Computed values

We ran MACE-MPA-0 (machine-learned potential) on CaMgSe2 in P4/mmm, No. 123 and found that its unit cell volume is 96.08 Å³ and its number of formula units Z is 1. When MoNbCrN3 in Imm2 is calculated with PBEsol, the unit cell volume is 116.1 Å³ and the number of atoms in the cell is 12. We ran PBE+U on GdYNi2P8 in I4/mmm, No. 139 and found that its unit cell volume (Z = 4) is 890.4 Å³ and its volume per atom is 18.55 Å³. We ran r2SCAN on Mo3Ge2Si4 in C222, No. 21 and found that its unit cell volume is 249.7 Å³, its number of formula units Z is 2 and its volume per atom is 13.87 Å³. We ran PBE on KLiTa2O6 in R3, No. 146 and found that its unit cell volume (hexagonal axes, 30 atoms) is 384.3 Å³ and its volume per atom is 12.81 Å³. When MoGeSi in I4mm, No. 107 is calculated with PBE, the unit cell volume (Z = 2) is 86.82 Å³. When Ca2AsCl in R-3m, No. 166 is calculated with PET-OMAD-S (machine-learned potential), the unit cell volume (hexagonal axes) is 307.6 Å³ and the number of atoms in the cell is 12. We ran r2SCAN on La3Ni4Si2 in C2/m, No. 12 and found that its unit cell volume is 353.7 Å³ and its number of formula units Z is 2.